formula  symmetry  system  functional  result
CrNb9  P4/mmm  -  r2SCAN meta-GGA  density of states within about 0.2 eV of the Fermi energy 1.391 states/eV per atom
In2NAs  P3m1  -3% (10-10) biaxial strain  TM  density of states within about 0.2 eV of the Fermi energy 0.135 states/eV per atom
Ru7Ti2  Fmmm  +1.5% uniaxial deformation along [001]  HSE06 hybrid DFT  density of states within about 0.2 eV of the Fermi energy 0.840 states/eV per atom; E_strained − E_unstrained 2.141 meV atom⁻¹; uniaxial stress (+ tensile, − compressive) 3.250 GPa
HfPdAgAl  F-43m  -  PBEsol+SOC  density of states within about 0.2 eV of the Fermi energy 0.407 states/eV per atom; avg. Fermi velocity v_F 5.058 10⁵ m/s
TiAsSe4  P2/m  in the unit cell of TiAsS4  HSE06+D3(BJ)  density of states within about 0.2 eV of the Fermi energy 0.282 states/eV per atom
anti-CdI2-type Ti2O  P-3m1  +4.5% shear strain between [11-20] and [1-100]  HSE12s  density of states within about 0.2 eV of the Fermi energy 0.260 states/eV per atom; avg. Fermi velocity v_F 5.046 10⁵ m/s; E_strained − E_unstrained 10.41 meV atom⁻¹; shear stress σ_s 6.374 GPa
Ga2SbS4  I4/m  -  SCAN  density of states within about 0.2 eV of the Fermi energy 0.647 states/eV per atom
HgZr2ScN  P4/mmm  -  r2SCAN+D3(BJ)+SOC  density of states within about 0.2 eV of the Fermi energy 0.552 states/eV per atom
MoAlC  P4/nmm  on the lattice of NbAlC  AM05  density of states within about 0.2 eV of the Fermi energy 0.492 states/eV per atom
IrZr3  Pm-3n  in the unit cell of Nb3Ir  DFT (PBEsol)  density of states within about 0.2 eV of the Fermi energy 0.959 states/eV per atom
Sn3Zn2Te5  R-3m  on the lattice of Pb3Zn2Te5  WC  density of states within about 0.2 eV of the Fermi energy 0.153 states/eV per atom
Ag2YLa  P4/mmm  (110) facet, 10.3 Å slab  r2SCAN meta-GGA  density of states within about 0.2 eV of the Fermi energy 0.961 states/eV per atom
RuLaSi3  I4mm  -  DFT-LDA  density of states within about 0.2 eV of the Fermi energy 0.379 states/eV per atom
Ni6Y2B  Fm-3m  (111) facet, 4.5 Å slab  r2SCAN meta-GGA  density of states within about 0.2 eV of the Fermi energy 0.505 states/eV per atom
Sn2AuCo3  P-3m1  (10-10) facet, 11.2 Å slab  DFT (PBEsol)  density of states within about 0.2 eV of the Fermi energy 0.932 states/eV per atom; near-E_F spin polarization -40.41 %; highest spin moment of any atom 1.390 μB
MnGeSe3  Cmcm  -  r2SCAN meta-GGA  density of states within about 0.2 eV of the Fermi energy 0.502 states/eV per atom; near-E_F spin polarization 43.41 %; highest spin moment of any atom 3.652 μB
TaRu4Ge3  I4/mmm  -  DFT-LDA  density of states within about 0.2 eV of the Fermi energy 0.760 states/eV per atom
Nb2Te3  C2/m  -  DFT (PBEsol)  density of states within about 0.2 eV of the Fermi energy 0.632 states/eV per atom
CuNiSr2Sb2  P-6m2  +1.2% (0001) biaxial strain  r2SCAN+rVV10  density of states within about 0.2 eV of the Fermi energy 0.618 states/eV per atom; E_strained − E_unstrained 3.691 meV atom⁻¹; half-trace of the in-plane stress tensor (compression negative) 1.802 GPa
InTi6Sb2  P-62m  -  DFT (PBEsol)  density of states within about 0.2 eV of the Fermi energy 0.577 states/eV per atom; Voigt–Reuss–Hill shear modulus 42.76 GPa; isotropic Young's modulus in the Voigt–Reuss–Hill (VRH) scheme 114.7 GPa; elastic stiffness c11 182.3 GPa; elastic stiffness c12 110.0 GPa; elastic stiffness c13 93.33 GPa
NbInCN  P-6m2  -  TPSS  density of states within about 0.2 eV of the Fermi energy 0.601 states/eV per atom
W2YSi2C  P4/mmm  -  r2SCAN meta-GGA  density of states within about 0.2 eV of the Fermi energy 0.377 states/eV per atom; orientationally averaged unscreened plasma frequency 4.324 eV; basal-plane Drude plasma energy ħω_p 4.518 eV; Drude plasma energy ħω_p along the c axis 3.906 eV; orientation-averaged ρλ product 14.79 10⁻¹⁶ Ω m²; resistivity–mean free path product in the basal plane 13.72 10⁻¹⁶ Ω m²
CaBa5  -  slab cut parallel to the (10-10) plane, approximately 13 Å in thickness, {11-20}-oriented in the parent hexagonal frame, lanthanum in place of the outermost barium  r2SCAN meta-GGA  density of states within about 0.2 eV of the Fermi energy 1.589 states/eV per atom
Al  Fm-3m  +2.25% shear strain between [001] and [110]  AM05  density of states within about 0.2 eV of the Fermi energy 0.381 states/eV per atom; avg. Fermi velocity v_F 14.70 10⁵ m/s